Ba3YPtRuO9 (C2/m) by r2SCAN shifted to the HSE06 gap => calculated absorption onset relative to the band gap 0.12 eV, direct optical absorption onset E_onset at 10 μm⁻¹ 2.10 eV, maximum theoretical PV efficiency for a 0.5-micrometer-thick absorber (direct absorption only) 25.6 %
AsS2 (P21) by r2SCAN+rVV10 shifted to the HSE06 gap => calculated absorption onset relative to the band gap 0.07 eV, direct optical absorption onset E_onset at 10 μm⁻¹ 2.93 eV, 589 nm absorption coefficient due to k-conserving transitions 0.77 per μm, maximum theoretical PV efficiency for a 0.5-micrometer-thick absorber (direct absorption only) 17.8 %
AgIrTe2 (R-3m) by r2SCAN shifted to the HSE06 gap+SOC => calculated absorption onset relative to the band gap 1.10 eV, direct optical absorption onset E_onset at 10 μm⁻¹ 1.74 eV, 589 nm absorption coefficient due to k-conserving transitions 21 per μm, maximum theoretical PV efficiency for a 0.5-micrometer-thick absorber (direct absorption only) 3.0 %
BaTm2S4 (Pnma) by r2SCAN+rVV10 shifted to the HSE06 gap (remark: 4f levels left out) => calculated absorption onset relative to the band gap 0.87 eV, direct optical absorption onset E_onset at 10 μm⁻¹ 4.08 eV, 589 nm absorption coefficient due to k-conserving transitions 0.00 per μm, maximum theoretical PV efficiency for a 0.5-micrometer-thick absorber (direct absorption only) 2.0 %
Sr2La2CoFeO8 (Pm) by r2SCAN+U shifted to the HSE06 gap => calculated absorption onset relative to the band gap 0.00 eV, direct optical absorption onset E_onset at 10 μm⁻¹ 1.83 eV, 589 nm absorption coefficient due to k-conserving transitions 13 per μm, maximum theoretical PV efficiency for a 0.5-micrometer-thick absorber (direct absorption only) 28.3 %
RbNaNbCl6 (P-31c) by r2SCAN+rVV10 shifted to the HSE06 gap => calculated absorption onset relative to the band gap 0.13 eV, direct optical absorption onset E_onset at 10 μm⁻¹ 4.58 eV, 589 nm absorption coefficient due to k-conserving transitions 0.00 per μm, maximum theoretical PV efficiency for a 0.5-micrometer-thick absorber (direct absorption only) 7.7 %
Tl2PuS3 (P21/m) by r2SCAN+rVV10 shifted to the HSE06 gap => calculated absorption onset relative to the band gap 0.15 eV, direct optical absorption onset E_onset at 10 μm⁻¹ 1.63 eV, 589 nm absorption coefficient due to k-conserving transitions 23 per μm, maximum theoretical PV efficiency for a 0.5-micrometer-thick absorber (direct absorption only) 26.7 %
Li2BaSnSe4 (I-42m) by r2SCAN+rVV10 shifted to the HSE06 gap => calculated absorption onset relative to the band gap 0.75 eV, direct optical absorption onset E_onset at 10 μm⁻¹ 3.55 eV, 589 nm absorption coefficient due to k-conserving transitions 0.00 per μm, maximum theoretical PV efficiency for a 0.5-micrometer-thick absorber (direct absorption only) 2.1 %
Fe2RuI8 (C2/m) by r2SCAN+U+rVV10 shifted to the HSE06 gap => calculated absorption onset relative to the band gap 0.26 eV, direct optical absorption onset E_onset at 10 μm⁻¹ 1.73 eV, maximum theoretical PV efficiency for a 0.5-micrometer-thick absorber (direct absorption only) 25.3 %
Ho7PtI12 (R-3) by r2SCAN+rVV10 shifted to the HSE06 gap (remark: 4f levels left out) => calculated absorption onset relative to the band gap 0.11 eV, direct optical absorption onset E_onset at 10 μm⁻¹ 1.14 eV, 589 nm absorption coefficient due to k-conserving transitions 17 per μm, maximum theoretical PV efficiency for a 0.5-micrometer-thick absorber (direct absorption only) 12.9 %
CsLiPuBr6 (P-31c) by r2SCAN+rVV10 shifted to the HSE06 gap => calculated absorption onset relative to the band gap 0.08 eV, direct optical absorption onset E_onset at 10 μm⁻¹ 2.99 eV, 589 nm absorption coefficient due to k-conserving transitions 0.00 per μm, maximum theoretical PV efficiency for a 0.5-micrometer-thick absorber (direct absorption only) 14.0 %
Mg14CoVO16 (P4/mmm) by r2SCAN+U shifted to the HSE06 gap => calculated absorption onset relative to the band gap 0.03 eV, direct optical absorption onset E_onset at 10 μm⁻¹ 5.63 eV, 589 nm absorption coefficient due to k-conserving transitions 0.00 per μm, maximum theoretical PV efficiency for a 0.5-micrometer-thick absorber (direct absorption only) 1.8 %
potassium plumbate (K2PbO3) (P63/mcm) by r2SCAN shifted to the HSE06 gap => calculated absorption onset relative to the band gap 0.31 eV, direct optical absorption onset E_onset at 10 μm⁻¹ 3.11 eV, 589 nm absorption coefficient due to k-conserving transitions 0.00 per μm, maximum theoretical PV efficiency for a 0.5-micrometer-thick absorber (direct absorption only) 8.3 %
TlTmS2 (R-3m) by r2SCAN+rVV10 shifted to the HSE06 gap (remark: 4f levels left out) => calculated absorption onset relative to the band gap 1.44 eV, direct optical absorption onset E_onset at 10 μm⁻¹ 3.70 eV, 589 nm absorption coefficient due to k-conserving transitions 0.00 per μm, maximum theoretical PV efficiency for a 0.5-micrometer-thick absorber (direct absorption only) 1.1 %
YScTe3 (P21/m) by r2SCAN+rVV10 shifted to the HSE06 gap => calculated absorption onset relative to the band gap 0.55 eV, direct optical absorption onset E_onset at 10 μm⁻¹ 1.83 eV, 589 nm absorption coefficient due to k-conserving transitions 14 per μm, maximum theoretical PV efficiency for a 0.5-micrometer-thick absorber (direct absorption only) 22.0 %
Cs2SrPu3O12 (R-3m) by r2SCAN shifted to the HSE06 gap => calculated absorption onset relative to the band gap 0.00 eV, direct optical absorption onset E_onset at 10 μm⁻¹ 2.74 eV, 589 nm absorption coefficient due to k-conserving transitions 0.00 per μm, maximum theoretical PV efficiency for a 0.5-micrometer-thick absorber (direct absorption only) 8.0 %